DFT results

Hf2AsS2 [R-3m]
functional: r²SCAN+rVV10
interband part of Im ε(ω) at a photon energy of 0.5 eV: 0.00
interband part of Im ε(ω) at a photon energy of 0.75 eV: 0.65
interband part of Im ε(ω) at a photon energy of 1 eV: 4.3
interband part of Im ε(ω) at a photon energy of 1.25 eV: 15
interband part of Im ε(ω) at a photon energy of 1.5 eV: 17
interband part of Im ε(ω) at a photon energy of 2 eV: 7.0

Pt8In2As [P4/mmm]
functional: r2SCAN
interband part of Im ε(ω) at a photon energy of 3 eV: 13
interband part of Im ε(ω) at a photon energy of 5 eV: 7.2

YScIr2 [No. 123]
functional: r2SCAN
interband part of Im ε(ω) at a photon energy of 3 eV: 7.8
interband part of Im ε(ω) at a photon energy of 5 eV: 15

Ti3GaB4 [Pmmm]
functional: r2SCAN
interband part of Im ε(ω) at a photon energy of 0.5 eV: 51
interband part of Im ε(ω) at a photon energy of 0.75 eV: 47
interband part of Im ε(ω) at a photon energy of 1 eV: 35
interband part of Im ε(ω) at a photon energy of 1.25 eV: 25
interband part of Im ε(ω) at a photon energy of 1.5 eV: 23
interband part of Im ε(ω) at a photon energy of 2 eV: 21

NiAs-type CrTe
functional: r2SCAN
interband part of Im ε(ω) at a photon energy of 3 eV: 4.3
interband part of Im ε(ω) at a photon energy of 5 eV: 7.2

Sc3Bi2Sb [No. 71]
functional: r²SCAN+rVV10
interband part of Im ε(ω) at a photon energy of 3 eV: 15
interband part of Im ε(ω) at a photon energy of 5 eV: 8.1

BaSn6Bi2 [C2/m]
functional: r²SCAN+rVV10
interband part of Im ε(ω) at a photon energy of 3 eV: 15
interband part of Im ε(ω) at a photon energy of 5 eV: 5.0

La2MgZn3 [P-3m1]
functional: r2SCAN
interband part of Im ε(ω) at a photon energy of 0.5 eV: 97
interband part of Im ε(ω) at a photon energy of 0.75 eV: 57
interband part of Im ε(ω) at a photon energy of 1 eV: 41
interband part of Im ε(ω) at a photon energy of 1.25 eV: 37
interband part of Im ε(ω) at a photon energy of 1.5 eV: 31
interband part of Im ε(ω) at a photon energy of 2 eV: 21

Ca2Pd3Si2 [C2/m]
functional: r2SCAN
interband part of Im ε(ω) at a photon energy of 3 eV: 10
interband part of Im ε(ω) at a photon energy of 5 eV: 5.5

SrCaZn2Ga2 [P-3m1]
functional: r2SCAN
interband part of Im ε(ω) at a photon energy of 0.5 eV: 13
interband part of Im ε(ω) at a photon energy of 0.75 eV: 22
interband part of Im ε(ω) at a photon energy of 1 eV: 20
interband part of Im ε(ω) at a photon energy of 1.25 eV: 33
interband part of Im ε(ω) at a photon energy of 1.5 eV: 28
interband part of Im ε(ω) at a photon energy of 2 eV: 21

Sc2Pd9Cu [No. 123]
functional: r2SCAN
interband part of Im ε(ω) at a photon energy of 0.5 eV: 73
interband part of Im ε(ω) at a photon energy of 0.75 eV: 40
interband part of Im ε(ω) at a photon energy of 1 eV: 27
interband part of Im ε(ω) at a photon energy of 1.25 eV: 23
interband part of Im ε(ω) at a photon energy of 1.5 eV: 19
interband part of Im ε(ω) at a photon energy of 2 eV: 20

La2NiPdAs2 [P-6m2]
functional: r2SCAN
interband part of Im ε(ω) at a photon energy of 3 eV: 11
interband part of Im ε(ω) at a photon energy of 5 eV: 8.8